Stillinger-Weber (force field) predicts that trigonal Zn2Hg4S3Te3 (P3m1, No. 156) has a unit cell volume of 328.3 Å³ and a number of atoms in the cell of 12. r²SCAN gives hexagonal YMnPb intermetallic (P6_3/mmc, No. 194) a unit cell volume of 143.1 Å³, a number of atoms in the cell of 6 and a volume per atom of 23.85 Å³. PET-OMAD-S+D3(BJ) (machine-learned potential) predicts that rhombohedral In7As6Sb (R3m, No. 160) has a unit cell volume (hexagonal axes, Z = 3) of 1184 Å³. GGA-PBE gives orthorhombic TaReCo intermetallic (Imma, No. 74) a unit cell volume (Z = 4) of 176.0 Å³. PET-MAD-S 1.6 (machine-learned potential) predicts that orthorhombic Al2GaPSb2 (Imm2, No. 44) has a unit cell volume (Z = 2) of 312.6 Å³. GGA-PBE gives tetragonal titanium sulfide (Ti2S) (P4/nmm, No. 129) a unit cell volume of 96.48 Å³ and a number of atoms in the cell of 6. GGA-PBE predicts that GaAlNSb (P3m1) has a unit cell volume (4 atoms) of 75.40 Å³. r2SCAN+D3(BJ)-ATM predicts that triclinic C8H10INO (P-1, No. 2) has a unit cell volume of 434.0 Å³, a number of atoms in the cell of 42 and a volume per atom of 10.33 Å³.